When monoclinic BaBe2(BO3)2 in C2/c, monoclinic is calculated with r2SCAN, the E_form is -2.96 eV atom⁻¹. When tetragonal intermetallic MgGa2Al2 in I4/mmm, tetragonal is calculated with HSE06 (remark: doubtful: it includes the strain energy of another functional's geometry), the E_form is -0.04 eV atom⁻¹. When monoclinic intermetallic SrIn2Sn3 in C2/c, monoclinic is calculated with r2SCAN, the E_form is -0.22 eV atom⁻¹. We ran r2SCAN+rVV10 on monoclinic CBi2 in Pc, monoclinic and found that its E_form is 0.03 eV atom⁻¹. When tetragonal intermetallic Ti3MoRh2 in P4/mmm, tetragonal is calculated with vdW-DF3-opt1 (remark: doubtful: it includes the strain energy of another functional's geometry), the E_form is -0.63 eV atom⁻¹. When Y3PdIn5 in P-62m is calculated with r2SCAN, the E_form is -0.74 eV atom⁻¹. We ran HSE06 on hexagonal ordered BaZnGe0.5Sn0.5 in P-6m2, hexagonal (remark: doubtful: it includes the strain energy of another functional's geometry) and found that its E_form is -0.56 eV atom⁻¹. We ran r2SCAN on rhombohedral ordered Sc2AgIn0.5Ga0.5 in R-3m, rhombohedral and found that its E_form is -0.46 eV atom⁻¹. When tetragonal PtGaSi (platinum gallium silicide) in P4/nmm, tetragonal is calculated with SevenNet-l3i5 (machine-learned potential), the E_form is -0.55 eV atom⁻¹. We ran LDA on tetragonal Y2SiTe in I41/amd, tetragonal and found that its E_form is -1.14 eV atom⁻¹. We ran WC on NiCo2Ge2 in Pmma (remark: doubtful: it includes the strain energy of another functional's geometry) and found that its E_form is -0.31 eV atom⁻¹. We ran r2SCAN on monoclinic Ag7PbF12 (silver lead fluoride) in Cm, monoclinic and found that its E_form is -1.42 eV atom⁻¹. We ran HSE06 on trigonal Mg3Hg3Se4Te2 in P3m1, trigonal and found that its E_form is -0.77 eV atom⁻¹. We ran LAK on orthorhombic intermetallic Y2AuCu in Amm2, orthorhombic (remark: doubtful: it includes the strain energy of another functional's geometry) and found that its E_form is -0.55 eV atom⁻¹. When trigonal HfSnO (hafnium tin oxide) in P3m1, trigonal is calculated with PBEsol, the E_form is -1.57 eV atom⁻¹. We ran HSE06 on rhombohedral Be3CdZn3S7 (beryllium cadmium zinc sulfide) in R3m, rhombohedral (remark: doubtful: it includes the strain energy of another functional's geometry) and found that its E_form is -0.92 eV atom⁻¹. We ran r2SCAN+rVV10 on tetragonal KBi2OS2Cl in P4/nmm, tetragonal and found that its E_form is -1.17 eV atom⁻¹. We ran r2SCAN+U+rVV10 on tetragonal Fr2CrBr4 (francium chromium bromide) in I4/mmm, tetragonal and found that its E_form is -1.58 eV atom⁻¹. When orthorhombic ordered Ti0.125Zr0.875 in Immm, orthorhombic is calculated with PBEsol, the E_form is 0.05 eV atom⁻¹. When monoclinic Ti5CrN6 (titanium chromium nitride) in C2/m, monoclinic is calculated with SevenNet-0 (machine-learned potential) (remark: not the ground state), the E_form is -1.55 eV atom⁻¹. When PbSbO2Cl in Cmcm is calculated with r2SCAN, the E_form is -1.45 eV atom⁻¹. We ran r2SCAN+rVV10 on orthorhombic C12H12GdNaO12 in C2221, orthorhombic and found that its E_form is -0.98 eV atom⁻¹. We ran HSE06 on orthorhombic intermetallic TiRuCoAl in Pmmm, orthorhombic and found that its E_form is -0.74 eV atom⁻¹. We ran r2SCAN+rVV10 on LiSrBr3 in C2/c and found that its E_form is -2.11 eV atom⁻¹. When monoclinic Bi14O16(SeO4)5 in C2, monoclinic is calculated with r2SCAN, the E_form is -1.15 eV atom⁻¹. When triclinic GdZrO4 (gadolinium zirconium oxide) in P-1, triclinic is calculated with r2SCAN, the E_form is -3.38 eV atom⁻¹. When orthorhombic intermetallic YSc3Hf in Pmma, orthorhombic is calculated with r2SCAN, the E_form is 0.11 eV atom⁻¹. We ran r2SCAN on tetragonal intermetallic Pd2Zn2In in P4/mbm, tetragonal and found that its E_form is -0.43 eV atom⁻¹. We ran rSCAN on orthorhombic ordered AlSe0.5S0.5 in Cmmm, orthorhombic (1 + 1 superlattice) (remark: doubtful: it includes the strain energy of another functional's geometry) and found that its E_form is -0.72 eV atom⁻¹. We ran r2SCAN on MnRh3 in Pm-3m and found that its E_form is -0.22 eV atom⁻¹. We ran r2SCAN on monoclinic Co4Si5 (cobalt silicide) in P21/m, monoclinic and found that its E_form is -0.36 eV atom⁻¹. When Ti3W13 in R-3m is calculated with r2SCAN, the E_form is -0.08 eV atom⁻¹.